crystal & symmetry & case & functional & result \\
\hline
O4SnTa & C2/c, no. 15 & - & r2SCAN+rVV10 & theoretical density 8.06 g/cm³; E_compound − E_competing phases 73 meV atom⁻¹; crystal binding energy relative to isolated atoms 6.38 eV atom⁻¹ \\
Ag6Au5Sb & Immm, no. 71 & - & r2SCAN & L* (CIELAB colour) 89; CIELAB red-green coordinate a* -2; CIE b* 7; colour coordinate C* (CIELAB) 7 \\
1L-PtSe2/1L-ZrNI & - & - & r2SCAN+rVV10 with HSE06 band edges & CBO (top layer relative to the bottom layer) 0.168 eV \\
HfO4Si & I41/amd, no. 141 & substitutional phosphorus impurity at the silicon site & r2SCAN & transition level ε(-/+) measured from the VBM 4.87 eV \\
CaCuO2 & P4/mmm, no. 123 & at a temperature of 300 K & r2SCAN & lattice thermal conductivity 11 W/m-K; lattice thermal conductivity κl in the absence of isotopic disorder 11 W/m-K; lattice thermal conductivity including grain-boundary scattering (100 nm grains) 8.4 W/m-K; phononic thermal diffusivity 3.6 mm²/s; constant-volume volumetric heat capacity ρc_v 2.97 MJ/(m³ K); specific-heat-weighted anharmonic phonon linewidth in percent of frequency 2.8 \\
AuPd3 & I4/mmm, no. 139 & biaxially strained by -2.25% in the (100) plane & PBEsol & near-Fermi-level density of states (DOS, window half-width ≈ 0.2 eV) 1.498 states/eV per atom; average band velocity magnitude at EF 2.505 10⁵ m/s; strain energy 7.054 meV atom⁻¹; mean in-plane stress σ∥ (positive = tensile) -3.660 GPa \\
CuAl0.125Ga0.875Te2 & I-42d, no. 122 & random solid solution & HSE06 & calculated energy gap including spin-orbit interaction 1.27 eV; calculated band-gap bowing 0.50 eV \\
CeCoSi2 & Cmcm & - & r2SCAN & number of electrons in occupied 5d states per Ce atom 2.6; centroid of the occupied Ce 5d PDOS (EF = 0) -2.82 eV; number of electrons in occupied 4f states per Ce atom 1.0; centroid of the occupied Ce 4f PDOS (EF = 0) -0.69 eV; number of electrons in occupied 3d states per Co atom 8.0; centroid of the occupied Co 3d PDOS (EF = 0) -1.72 eV \\
TiAg4Zn5 & P4/mmm & - & r2SCAN & bulk resistivity times mean free path along the axis where the product is largest 13.7 ×10⁻¹⁶ Ω m²; spin polarization of the current -7 % \\
BaCu2Zn2 & C2/c & - & r2SCAN & Ba 5d PDOS at EF (states/eV/Ba atom) 0.86; Cu 3d PDOS at EF (states/eV/Cu atom) 0.076; Zn 3d PDOS at EF (states/eV/Zn atom) 0.008 \\
mullite-type Mn2O5Y & - & - & r2SCAN+U & spacing between the uppermost valence band and the next one of like spin 0.00 eV \\
AgF5Mg2 & Cmcm, no. 63 & electron carriers & HSE06 + spin-orbit coupling & thermopower S with 1e+18 carriers/cm³ at 900 K -567 μV K⁻¹; thermopower S with 1e+19 carriers/cm³ at 900 K -370 μV K⁻¹; thermopower S with 1e+20 carriers/cm³ at 900 K -183 μV K⁻¹ \\
AsInSeZn & R3m, no. 160 & cobalt interstitial & the study of a defect (r2SCAN+rVV10, against HSE06's band edges) & mid-gap defect formation energy in the most favourable chemical-potential limit 1.81 eV; interstitial E_f at EF = Eg/2 (elemental chemical potential) 1.81 eV \\
Mn4NbTa5 & P4/mmm, no. 123 & - & r2SCAN & shear modulus of elasticity 105 GPa; Young modulus 273 GPa; Poisson's ratio 0.31; theoretical density 13.5 g/cm³; inverse volume compressibility 235 GPa; universal elastic anisotropy index 0.24 \\
Y2Ti2O7(110) covered by Al(110) & - & - & r2SCAN+rVV10 & shortest distance across the interface 1.76 Å; interface dipole Δ 1.25 eV \\
InIr2Sb & P-6m2, no. 187 & (20-21) surface plane & r2SCAN & surface energy 1.4 J/m² \\